GGA-PBEsol predicts that Y2TaNbO8 [C2] has a ⟨ε∞⟩ of 4.840, an αV/3 (300 K) of 7.446 10⁻⁶/K, a Grüneisen parameter at room temperature of 1.353, a Cp(300 K) of 230.0 J/(mol K), a 298.15 K entropy of 225.8 J/(mol K) and a polarization-averaged long-wavelength refractive index of 2.200.